We ran r²SCAN on TlY(SeO4)2 [P-3m1] and found that its basal-plane hole effective mass is 13 m_0 and its hole effective mass along c is 10 m_0. When Na3Tb2SbTe6 [C2/m] is calculated with r²SCAN+rVV10, the hole effective mass at 7° from the a axis is 0.61 m_0, the effective hole mass parallel to b is 0.92 m_0 and the m_h* (7° from c*) is 3.1 m_0. We ran r²SCAN+rVV10 on Cu(H2PO2)2 [Pbca] and found that its hole effective mass along a is 4.6 m_0 and its effective hole mass parallel to b is 6.9 m_0. We ran r²SCAN+rVV10 on C13H17N3O [P21] and found that its effective hole mass along a direction tilted 12° from the normal to the b–c plane is 8.0 m_0, its effective hole mass parallel to b is 8.4 m_0 and its hole effective mass at 12° from the c axis is 27 m_0. When C12H30N2O14 [P-1] is calculated with r²SCAN+rVV10, the hole mass along an axis tilted 9° from [011] is 39 m_0. We ran r²SCAN+rVV10 on C10H18CaO5 [P-1] and found that its effective hole mass along a direction tilted 33° from the normal to the b–c plane is 27 m_0 and its hole mass along an axis tilted 14° from [101] is 43 m_0. When Ba2ZnBiSb [Cmc2_1] is calculated with r²SCAN+rVV10, the hole effective mass along a is 0.14 m_0, the effective hole mass parallel to b is 0.51 m_0 and the hole effective mass along c is 0.84 m_0. We ran r²SCAN on Na2FeSe2 [Ibam] and found that its hole effective mass along c is 2.5 m_0 and its effective hole mass parallel to b is 46 m_0. When barium tungstate (BaWO4) [I4_1/amd] is calculated with r²SCAN, the basal-plane hole effective mass is 3.7 m_0 and the hole effective mass along c is 4.7 m_0. When Cu2HgO [I4_1/amd] is calculated with r²SCAN, the basal-plane hole effective mass is 1.2 m_0 and the hole effective mass along c is 3.3 m_0. When EuZnB5O10 [P2_1/c] is calculated with r²SCAN, the effective hole mass parallel to b is 7.7 m_0, the effective hole mass along a direction tilted 10° from the normal to the b–c plane is 14 m_0 and the hole effective mass at 10° from the c axis is 24 m_0. We ran r²SCAN+U on Cs2Cu3VF12 [C2/m] and found that its m_h* (2° from c*) is 7.2 m_0, its hole effective mass at 2° from the a axis is 36 m_0 and its effective hole mass parallel to b is 38 m_0. When B2SO6 [Ibam] is calculated with r²SCAN, the hole effective mass along c is 2.1 m_0, the hole effective mass along a is 2.7 m_0 and the effective hole mass parallel to b is 3.9 m_0. We ran r²SCAN on RbIn(SeO3)2 [Pnma] and found that its hole effective mass along a is 3.8 m_0, its hole effective mass along c is 5.0 m_0 and its effective hole mass parallel to b is 14 m_0. We ran r²SCAN on Ga2AlCrS6 [C2/c] and found that its effective hole mass along a direction tilted 4° from the normal to the b–c plane is 0.58 m_0, its effective hole mass parallel to b is 2.7 m_0 and its hole effective mass at 4° from the c axis is 3.8 m_0. When K2AuU2Se6 [C2/m] is calculated with r²SCAN+rVV10, the effective hole mass parallel to b is 1.6 m_0 and the hole effective mass at 2° from the a axis is 5.7 m_0. We ran r²SCAN+rVV10 on KAg2IrCl6 [R-3] and found that its basal-plane hole effective mass is 2.4 m_0 and its hole effective mass along c is 9.1 m_0. We ran r²SCAN+rVV10 on YCl4 [C2/m] and found that its hole effective mass along a is 22 m_0. We ran r²SCAN+rVV10 on Sr3La2UAs6 [C2/m] and found that its effective hole mass along a direction tilted 4° from the normal to the b–c plane is 0.85 m_0, its effective hole mass parallel to b is 1.5 m_0 and its hole effective mass at 4° from the c axis is 2.1 m_0. We ran r²SCAN on NaTmGe2O6 [C2/c] and found that its hole effective mass at 24° from the c axis is 4.2 m_0, its effective hole mass parallel to b is 5.4 m_0 and its hole mass along an axis tilted 9° from [101] is 19 m_0. We ran r²SCAN+rVV10 on BaAl2Br8 [P2/c] and found that its m_h* (6° from c*) is 1.8 m_0, its effective hole mass parallel to b is 2.8 m_0 and its hole effective mass at 6° from the a axis is 15 m_0. When Na2AuP [Cmcm] is calculated with r²SCAN, the hole effective mass along c is 0.38 m_0, the hole effective mass along a is 0.68 m_0 and the effective hole mass parallel to b is 1.4 m_0. When Y2Ag2USe6 [P-1] is calculated with r²SCAN+rVV10, the hole mass along an axis tilted 24° from [1−11] is 4.0 m_0, the effective mass of holes at 21° to the b-axis is 6.2 m_0 and the hole mass along an axis tilted 22° from [11−1] is 6.4 m_0. When C5H11MnNO6 [Cc] is calculated with r²SCAN+U+rVV10, the effective hole mass parallel to b is 14 m_0 and the hole effective mass along c is 41 m_0.